Computed values

EAM (force field) predicts that NiAl3Co4 (No. 71) has a volume of 12.6 A^3/atom.
r2SCAN gives GaPd2Mg3 (No. 227) a density of states at the Fermi energy of 0.40 per eV per atom.
r2SCAN predicts that Re3P4 (No. 12) has an optical absorption per unit volume of a small spherical particle in water between 400 and 700 nm of 9.1 μm²/μm³ and an optical absorption per unit volume of a small spherical particle in water between 700 and 1350 nm of 4.9 μm²/μm³.
r2SCAN gives In3Ni2La4 (No. 10) a Re(ε) at 633 nm of -1.2 and an imaginary part of the dielectric function at 633 nm of 21.
r2SCAN gives RhLaCd2 (No. 63) a unit-cell edge length a of 4.252 Å, a unit-cell parameter b of 9.828 Å, a unit-cell parameter c of 8.709 Å, a density ρ of 8.518 g/cm³, an avg. NN distance rNN of 2.719 Å and a distance from rhodium to the closest atom in its first coordination shell of 2.584 Å.
r²SCAN+SOC gives p-type transport in Sc4Y3LaO12 (No. 6) a S at carrier concentration 1e+18 cm⁻³ and T = 600 K of 765 μV/K, a S at carrier concentration 1e+19 cm⁻³ and T = 600 K of 566 μV/K, a S at carrier concentration 1e+20 cm⁻³ and T = 600 K of 371 μV/K and a S at carrier concentration 1e+21 cm⁻³ and T = 600 K of 190 μV/K.
PET-MAD-S 1.6 (machine-learned potential) predicts that MgCd3S3Se (P3m1) (at 2 GPa) (remark: without LO-TO splitting) has a highest phonon wavenumber at q = 0 (without LO–TO splitting) of 334 cm-1.
r2SCAN predicts that Ni15Zn4Ge (P4/mmm) has a principal EFG component Vzz at the Ge site of -0.15 ×10²¹ V/m², an electric field gradient asymmetry η at the germanium nucleus of 0.00, a magnitude of CQ(Ge) of 0.690 MHz and a position of the highest-frequency peak in the germanium NQR spectrum of 0.115 MHz.
r2SCAN gives Sr8InN4 (R-3m) a volume of 31.3 A^3/atom.
PBEsol predicts that SnGe3 (R3m) (at 1.5 GPa) has a DOS within ~0.2 eV of EF of 0.058 states/eV per atom.
r²SCAN+rVV10 predicts that an isolated Sn impurity in 1T-PdTe2 (remark: it replaces Te) has a solution energy at the solubility limit of 0.29 eV and a volume difference relative to the pure host of -3.0 Å³ per solute atom.
r2SCAN gives γ-Y2Si2O7 (P21/c) (at 300 K) a median mean free path of heat carriers of 34 nm, a median phonon group velocity (heat-carrying modes) of 3.4 km s⁻¹ and a median phonon lifetime (heat-carrying modes) of 8.7 ps.